{"compound": "Ca7Zn16GeSb16", "space_group": "Cm", "method": "hybrid DFT (HSE06)", "magnetic moment [μB per formula unit]": 0.00}
{"compound": "BaUS3", "space_group": "Pnma", "method": "DFT (r2SCAN)", "magnetic moment [μB per formula unit]": 2.0}
{"compound": "La2Au3Ge", "space_group": "Fmmm", "method": "DFT (r2SCAN)", "magnetic moment [μB per formula unit]": 0.00}
{"compound": "Li2PbSn2", "space_group": "Cmmm", "method": "DFT (r2SCAN)", "magnetic moment [μB per formula unit]": 0.00}
{"compound": "Cs2Se", "space_group": "Fm-3m", "method": "DFT (PBE)", "magnetic moment [μB per formula unit]": 0.00}
{"compound": "Rh2Si", "space_group": "Pnma", "method": "DFT (r2SCAN)", "magnetic moment [μB per formula unit]": 0.00}
{"compound": "BiInSe3", "space_group": "P21/m", "method": "r²SCAN+rVV10", "magnetic moment [μB per formula unit]": 0.00}
{"compound": "FrNiO", "space_group": "Cmcm", "method": "DFT (r2SCAN)", "magnetic moment [μB per formula unit]": 0.00}
{"compound": "CoPd", "space_group": "R-3m", "method": "DFT (r2SCAN)", "magnetic moment [μB per formula unit]": 2.29}
{"compound": "ZrTi3N4", "space_group": "Pm-3m", "method": "DFT (r2SCAN)", "magnetic moment [μB per formula unit]": 0.00}
{"compound": "Zr3MoN5", "space_group": "C2/m", "method": "DFT (r2SCAN)", "magnetic moment [μB per formula unit]": 0.00}
{"compound": "Mg3Sb2", "space_group": "P2_13", "method": "r²SCAN+rVV10", "magnetic moment [μB per formula unit]": 0.00}
{"compound": "Li4TiS4", "space_group": "I-42m", "method": "DFT (r2SCAN)", "magnetic moment [μB per formula unit]": 0.00}
{"compound": "Co2Pt", "space_group": "P-3m1", "method": "DFT (r2SCAN)", "magnetic moment [μB per formula unit]": 4.05}
{"compound": "GaVMoO7", "space_group": "Pm", "method": "DFT (PBE)", "magnetic moment [μB per formula unit]": 0.00}
{"compound": "MnAuAg", "space_group": "I4mm", "method": "hybrid DFT (HSE06)", "magnetic moment [μB per formula unit]": 4.36}